Calculated properties

DFT-PBE run on rock-salt germanium(II) selenide (space group Fm-3m, no. 225) finished: cell volume V = 181.8 Å³, number of formula units Z = 4
PBE+U run on BaCr4O9 (space group P-6c2) finished: cell volume V = 431.8 Å³, number of atoms in the cell = 28, volume per atom = 15.42 Å³
DFT-PBEsol run on KLaAs (space group Imm2, no. 44) finished: cell volume V (Z = 4) = 363.8 Å³
DFT-PBEsol run on W3MoO12 (space group P4/mmm, no. 123) finished: cell volume V = 220.1 Å³, number of atoms in the cell = 16